Calculated properties

According to DFT (r2SCAN), intermetallic Mn2Pd2Au5 (#9) has a Mn 3d PDOS at E_F (states/eV/Mn atom) of 0.17, a Pd 4d PDOS at E_F (states/eV/Pd atom) of 0.17 and an Au 5d PDOS at E_F (states/eV/Au atom) of 0.059.
At the r2SCAN+rVV10 level, Ba5Cd2Sb5F (Cmcm) shows a Ba 5d PDOS at E_F (states/eV/Ba atom) of 0.037, a Cd 4d PDOS at E_F (states/eV/Cd atom) of 0.001, a Sb 5s PDOS at E_F (states/eV/Sb atom) of 0.004, a Sb 5p PDOS at E_F (states/eV/Sb atom) of 0.070 and a F 2p PDOS at E_F (states/eV/F atom) of 0.00.
According to DFT (r2SCAN), Sr3Ni4Ir2 (C2/m) has a Sr 4d PDOS at E_F (states/eV/Sr atom) of 0.14, a Ni 3d PDOS at E_F (states/eV/Ni atom) of 0.66 and an Ir 5d PDOS at E_F (states/eV/Ir atom) of 0.80.
According to DFT (r2SCAN), Ti4GeN3 (P63/mmc) has a Ti 3d PDOS at E_F (states/eV/Ti atom) of 0.73, a Ge 4s PDOS at E_F (states/eV/Ge atom) of 0.049, a Ge 4p PDOS at E_F (states/eV/Ge atom) of 0.26 and a N 2p PDOS at E_F (states/eV/N atom) of 0.095.